At the r2SCAN shifted to the HSE06 gap level, monoclinic K2Li2US4 (C2/m, No. 12) shows an onset of direct absorption at 1 per μm of 2.98 eV, a calculated onset above band gap of 0.31 eV, an onset of direct absorption at 10 per μm of 3.45 eV, a direct absorption at 589 nm of 0.00 per μm and an efficiency of an ideal solar cell 0.5 μm thick by direct absorption of 4.5 %.
At the DFT-r2SCAN level, orthorhombic MoCrNiRu (Pmmm, No. 47) shows a largest spin moment within a sphere of 1.84 μB.
At the WC level, rhombohedral KHI2 (R-3m, No. 166) shows a lowest optical phonon at the zone centre (negative if imaginary) of 38.19 cm⁻¹.
According to DFT-r2SCAN, orthorhombic Nb2AsP (Imm2, No. 44) has a unscreened plasma energy of free electrons of 1.68 eV, a least unscreened plasma energy over polarisations of 0.95 eV, a lowest plasmon of 20.72 eV, a sunlight absorbed by an opaque piece of 49 %, a daylight through a 10 nm film of 22 % and a width of hyperbolic range of 0.00 eV.